[r2SCAN and r2SCAN+rVV10] Ba2TiSe4 (P21/m): static permittivity = 12.4